{"compound": "L12 MnNi3", "method": "DFT-HSE06", "net moment [μB/formula unit]": 5.76}
{"compound": "rhombohedral MoGa6Al7Sb6As7Cl", "space_group": "R3, no. 146", "method": "r²SCAN+rVV10", "total magnetic moment [μB/formula unit]": 0.00}
{"compound": "cubic Sc4CoZn", "space_group": "F-43m, no. 216", "method": "DFT-r2SCAN", "magnetic moment [μB/formula unit]": 0.00}
{"compound": "rhombohedral Cd5Te4S", "space_group": "R3m, no. 160", "method": "r²SCAN+rVV10", "magnetic moment [μB per formula unit]": 0.00}